Computed values

Formula & Space group & Theory & Signed inversion gap at the G0W0 level (negative when bands are inverted) [eV] & Classification margin from one-shot GW [eV] & Persistent inversion energy in the single-shot GW approximation [eV] \\
\hline
As1 Hg1 Na1 & P6₃mc, no. 186 & G0W0 from HSE06 with spin-orbit coupling & -0.18 & 0.18 & 0.00 \\